Computed values

r2SCAN + spin-orbit coupling predicts that FeCo2 in Cmcm, no. 63 has an E_MAE of 0.025 meV per magnetic atom, a μ₀H_a of 0.39 T, a magnetic hardness parameter of 0.29, an upper limit of the energy product of 589 kJ/m³ and a total spin magnetisation (μ₀M_spin) of 2.30 T.

r2SCAN + spin-orbit coupling predicts that VFe6Sn in P4/mmm has an E_MAE of 0.056 meV per magnetic atom, a magnetic hardness parameter of 0.59, an upper limit of the energy product of 433 kJ/m³ and a total spin magnetisation (μ₀M_spin) of 1.47 T.